interface between Mo3Ni and a-ZrO2 by DFT-r2SCAN (remark: a learned potential made the glass) → separated-electrode WF 4.136 eV, unrelaxed work of separation 2.767 J/m²